Calculated properties

Crystal, Symmetry, Functional, Spin Hall conductivity (r2SCAN) [ħ/e S/cm], SHC for spin along the spin-current direction (r2SCAN) [ħ/e S/cm]
Ta4CN3, No. 164, "r2SCAN, intrinsic part, bands filled at 300 K", -246, 349